{"formula": "Pt2Tl", "sg": "P6_3/mmc", "xc": "r2SCAN", "net magnetic moment [μB per atom]": 0.00}
{"formula": "Hf2FeSi2", "sg": "P4/mbm", "xc": "r2SCAN", "net magnetic moment [μB per atom]": 0.00}
{"formula": "ScRh2Si2", "sg": "I4/mmm", "xc": "r2SCAN", "net magnetic moment [μB per atom]": 0.00}
{"formula": "HgPt2I6", "sg": "P2_1/c", "xc": "r2SCAN+rVV10", "net magnetic moment [μB per atom]": 0.00}
{"formula": "CsBa2Br4Cl", "sg": "I4/mcm", "xc": "r2SCAN+rVV10", "net magnetic moment [μB per atom]": 0.00}
{"formula": "antifluorite Mg2Ge", "sg": "Fm-3m", "xc": "r2SCAN+rVV10", "net magnetic moment [μB per atom]": 0.00}
{"formula": "CuFe2CrS5", "sg": "P2_1/m", "xc": "r2SCAN", "net magnetic moment [μB per atom]": 0.00}
{"formula": "NbOCl2F", "sg": "P-1", "xc": "r2SCAN+rVV10", "net magnetic moment [μB per atom]": 0.00}
{"formula": "LiLaBiSb", "sg": "P4/nmm", "xc": "r2SCAN+rVV10", "net magnetic moment [μB per atom]": 0.00}
{"formula": "W2Co3Ir", "sg": "R-3m", "xc": "PBEsol", "net magnetic moment [μB per atom]": 0.36}
{"formula": "Ca4CoO5", "sg": "R-3m", "xc": "r2SCAN+U+rVV10", "remark": "the magnetic order is undecided", "net magnetic moment [μB per atom]": 0.30}
{"formula": "CoPd", "sg": "I41/amd", "xc": "r2SCAN", "net magnetic moment [μB per atom]": 1.17, "observed": "CoPd (Fm-3m): saturation moment per atom = 1.16 μB (extrapolated to 0 K and infinite field, magnetic induction)"}
{"formula": "V3SSe2Te3", "case": "atomically thin sheet, in the unit cell of Pt3SSe2Te3", "xc": "LDA", "net magnetic moment [μB per atom]": 0.41}
{"formula": "BiInTe3", "sg": "R3m", "xc": "HSE06+D3", "net magnetic moment [μB per atom]": 0.00}
{"formula": "Ru2AuAl3", "sg": "P4/mmm", "xc": "r2SCAN", "net magnetic moment [μB per atom]": 0.00}
{"formula": "potassium metaantimonate (KSbO3)", "sg": "R-3", "xc": "r2SCANh", "net magnetic moment [μB per atom]": 0.00}
{"formula": "Li4YF7", "sg": "F-43m", "xc": "PBE", "net magnetic moment [μB per atom]": 0.00}
{"formula": "Tl2SnCl4F2", "sg": "C2/m", "xc": "r2SCAN+rVV10", "net magnetic moment [μB per atom]": 0.00}
{"formula": "MnZn2", "sg": "Fd-3m", "xc": "PBE", "net magnetic moment [μB per atom]": 0.00}
{"formula": "Mg2Rh", "sg": "I4/mmm", "xc": "r2SCAN", "net magnetic moment [μB per atom]": 0.00}
{"formula": "LiBeSi", "sg": "P-6m2", "xc": "r2SCAN", "net magnetic moment [μB per atom]": 0.00}
{"formula": "NaRaBi", "sg": "P-62m", "xc": "r2SCAN+rVV10", "net magnetic moment [μB per atom]": 0.00}
{"formula": "EuTa3Se6", "sg": "P6_322", "xc": "r2SCAN", "net magnetic moment [μB per atom]": 0.68}
{"formula": "Li3As", "sg": "P63/mmc", "xc": "r2SCAN", "net magnetic moment [μB per atom]": 0.00}
{"formula": "Rb3SrCa2Bi3", "sg": "Pmmn", "xc": "PBE", "net magnetic moment [μB per atom]": 0.00}
{"formula": "PdGeO3", "sg": "Pmma", "xc": "r2SCAN", "net magnetic moment [μB per atom]": 0.00}
{"formula": "Zr4NiSi", "sg": "P4/mcc", "xc": "r2SCAN", "net magnetic moment [μB per atom]": 0.11}
{"formula": "ThSc3PbBi3", "sg": "R3m", "xc": "PBEsol", "net magnetic moment [μB per atom]": 0.00}
{"formula": "CsPaF6", "sg": "R-3", "xc": "PBEsol", "net magnetic moment [μB per atom]": 0.00}
{"formula": "Ba2Au5Al5", "sg": "Amm2", "xc": "r2SCAN", "net magnetic moment [μB per atom]": 0.00}
{"formula": "hafnium zirconate (HfZrO4)", "sg": "P-4m2", "xc": "PBEsol", "net magnetic moment [μB per atom]": 0.00}
{"formula": "BaCuBSe3", "sg": "Pmn2_1", "xc": "r2SCAN", "net magnetic moment [μB per atom]": 0.00}